Calculated properties

SrLaCuSbO₆ (space group Pc) | r2SCAN | energy above hull 31 meV/atom | cohesive energy 5.27 eV/atom | density 6.55 g/cm³ | formation energy with spin-orbit coupling -2.348 eV/atom
CoMnFe(PO₄)₃ (space group Pm) | r2SCAN+U shifted to the HSE06 gap | refractive index at 589 nm (along b) 1.94 | refractive index at 589 nm (at 18° from c) 1.98 | refractive index at 589 nm (at 18° from a) 2.14
manganese platinum germanide MnPtGe (space group P6̄m2) | r2SCAN | resistivity times mean free path along worst axis 13.5 ×10⁻¹⁶ Ω m² | spin polarisation of current 26 %
Ti3CoPt2Ge3 (space group R32) | LDA (remark: doubtful: it includes the strain energy of another functional's geometry) | formation energy -0.76 eV/atom
InGaTe3 (space group Cmc21), +4.5% uniaxial strain along [100], other dimensions held | HSE06+D3(BJ) | calculated smallest direct gap 1.064 eV | energy relative to the unstrained cell 13.82 meV/atom | uniaxial stress, positive in tension 3.044 GPa
CdAl₄As₄Se (space group R3m) | G₀W₀@r2SCAN (with r2SCAN's spin-orbit coupling added) | calculated least direct gap by G0W0 with spin-orbit coupling 2.54 eV | calculated excess of the least direct gap over the band gap by G0W0 with spin-orbit coupling 0.01 eV
BaPd4Al8 (space group I4/mmm) | r2SCAN | plasma frequency 4.21 eV | rms Fermi velocity 6.83 ×10⁵ m/s | resistivity times mean free path 20.6 ×10⁻¹⁶ Ω m² | lowest plasma frequency 3.62 eV | highest plasma frequency 4.47 eV | resistivity times mean free path along best axis 18.9 ×10⁻¹⁶ Ω m²
iron aluminum titanium oxide FeAlTiO₅ (space group Cmc2₁), at 600 K | r2SCAN+U | lattice thermal conductivity within one 100 nm grain (a) 4.0 W/(m K) | lattice thermal conductivity within one 100 nm grain (b) 3.5 W/(m K) | lattice thermal conductivity within one 100 nm grain (c) 3.9 W/(m K)
calcium thiocyanate (space group C2/c), point defect La_Ca, in equilibrium with the phases into which the crystal would decompose | r2SCAN with HSE06 band edges (remark: further charges may be stable) | formation energy with Fermi level in mid gap 1.05 eV
Y-Au-Ga compound Y₂Au₃Ga₅ (space group P4̄m2) | r2SCAN | field gradient Vzz (Y) 4.91 ×10²¹ V/m² | field gradient's asymmetry (Y) 0.13
bismuth uranium nitride BiU₂N₂ (space group I4/mmm) | r2SCAN | reflectance (450 nm) 42 % | reflectance (550 nm) 45 % | reflectance (633 nm) 42 % | reflectance (650 nm) 42 %
Ba-Au-Bi compound Ba₃AuBi₃ (space group Imm2) | r2SCAN+rVV10 | volume 38.0 Å³/atom
ordered Hf₀.₇₅Ti₀.₂₅N (space group P4/mmm) | HSE06 | density of states within about 0.4 eV of the Fermi level 0.302 states/eV per atom
Mg-Cu-Al compound MgCu₂Al (space group Fm3̄m) | r2SCAN | absorption of a small sphere in water (400 to 700 nm) 8.1 μm²/μm³ | absorption of a small sphere in water (700 to 1350 nm) 6.9 μm²/μm³
scandium indium nitride Sc₂InN (space group R3̄m) | r2SCAN | resistivity times mean free path along worst axis 28.1 ×10⁻¹⁶ Ω m²
calcium silicofluoride (space group R3̄) | PBE0 | calculated least direct gap 10.51 eV | density 2.50 g/cm³; vs observed: CaSiF6 (tetragonal): density = 2.662 g/cm³
titanium niobium carbide Ti₂NbC (space group C2/m) | r2SCAN | absorption of a small sphere in water (400 to 700 nm) 13 μm²/μm³ | absorption of a small sphere in water (700 to 1350 nm) 5.6 μm²/μm³
Pt2InGe (space group Pmn21) | r2SCAN | bulk modulus 146 GPa
Mn-Pd-Ag compound MnPd₂Ag (space group I4/mmm) | r2SCAN | bulk modulus 140 GPa
TiAsH (space group P6̄m2) | r2SCAN+rVV10 | net magnetic moment 0.00 μB/atom
SrMg2Sn2 (space group I4/mmm), +1.2% uniaxial strain along [110] | PBEsol | density of states within about 0.2 eV of the Fermi level 0.379 states/eV per atom | energy relative to the unstrained cell 0.507 meV/atom | uniaxial stress, positive in tension 0.513 GPa
potassium cobalt oxide K₃CoO₄ (space group I4̄2m) | r2SCAN+U | formation energy -1.29 eV/atom
Mg-Co-Al compound Mg₂CoAl₃ (space group P6₃/mmc) | PBEsol | phonon-limited resistivity at 300 K 26.5 μΩ cm
Y2AuSn3 (space group Fmmm) | r2SCAN | electrons per atom (filled shells, Y 4d) 2.1 | band centre from the Fermi level (filled shells, Y 4d) -2.23 eV | electrons per atom (filled shells, Au 5d) 9.6 | band centre from the Fermi level (filled shells, Au 5d) -5.33 eV | electrons per atom (filled shells, Sn 5s) 1.3 | band centre from the Fermi level (filled shells, Sn 5s) -8.19 eV